First-principles data

formula	symmetry	system	functional	spin polarisation of the electronic states near the Fermi level [%]	maximum atom-resolved spin moment [Bohr magnetons]	energy relative to the unstrained structure [meV atom⁻¹]	⟨σ_∥⟩ (tension positive) [GPa]
tetragonal Hf3FeIr2	P4/mmm, No. 123	under biaxial strain of +1.2% in the (001) plane	DFT (PBEsol)	25.30	0.867	2.446	2.764
trigonal Au2CrO2	P-3m1, No. 164	under biaxial strain of -0.5% in the (0001) plane	HSE06 hybrid DFT	77.22	2.573	0.631	-1.462